{"compound": "InB₃P₂Sb₂", "space_group": "P4̄m2", "method": "r²SCAN", "cell volume (8 atoms) [Å³]": 144.4}
{"compound": "Pb₇Si", "space_group": "R3m", "method": "PBEsol", "cell volume (hexagonal axes, 24 atoms) [Å³]": 916.8}
{"compound": "potassium sulfhydrate (KSH)", "space_group": "P2₁/m", "method": "r²SCAN", "cell volume (6 atoms) [Å³]": 138.8}
{"compound": "Rh₂CoAl₃", "space_group": "P4/mmm", "method": "PBEsol", "cell volume [Å³]": 75.20, "number of formula units Z": 1}
{"compound": "ZrPtIn", "space_group": "P6̄2m", "method": "HSE06", "cell volume (9 atoms) [Å³]": 174.9}
{"compound": "Ta₂PdPt", "space_group": "Cmmm", "method": "r²SCAN", "cell volume [Å³]": 128.7, "number of formula units Z": 2, "volume per atom [Å³]": 16.09}
{"compound": "BaIrAs", "space_group": "P2₁3", "method": "r2SCAN+rVV10", "cell volume (12 atoms) [Å³]": 296.3, "volume per atom [Å³]": 24.69}
{"compound": "Hf₂PtSe₆", "space_group": "R3̄", "method": "rev-vdW-DF2", "cell volume (hexagonal axes, Z = 3) [Å³]": 647.3}
{"compound": "CuSn₂", "space_group": "I4/mcm", "method": "r²SCAN", "cell volume [Å³]": 249.4, "number of formula units Z": 4}
{"compound": "BaMgBiI", "space_group": "P-3m1", "method": "optB88-vdW", "cell volume (8 atoms) [Å³]": 322.0, "volume per atom [Å³]": 40.25}
{"compound": "Nb₂Mo", "space_group": "I4/mmm", "method": "r²SCAN", "cell volume (Z = 2) [Å³]": 102.7}
{"compound": "TlHo2(AsO4)3", "space_group": "C2/c", "method": "r2SCAN+rVV10", "cell volume (72 atoms) [Å³]": 822.2}
{"compound": "MgZn₆Te₇", "space_group": "R3m", "method": "PBEsol", "cell volume (hexagonal axes, Z = 3) [Å³]": 1204, "volume per atom [Å³]": 28.67}
{"compound": "Sc4PdTe", "space_group": "P21/m", "method": "r²SCAN", "cell volume (12 atoms) [Å³]": 263.5}
{"compound": "NbCoGe", "space_group": "P63mc", "method": "PBEsol", "cell volume (6 atoms) [Å³]": 85.23}
{"compound": "Cu₂V₆O₁₅", "space_group": "P1̄", "method": "r²SCAN", "cell volume (Z = 1) [Å³]": 265.9, "volume per atom [Å³]": 11.56}